First-principles data

With linear response in r²SCAN, we obtain for ZrRhIn5 (space group P4/mmm) an electron-phonon coupling parameter λ_el-ph of 0.44.

Calculations on the lithium palladium oxide LiPd4O5 (space group P2/m) with linear response in PBEsol yield an electron-phonon coupling parameter λ_el-ph of 0.06.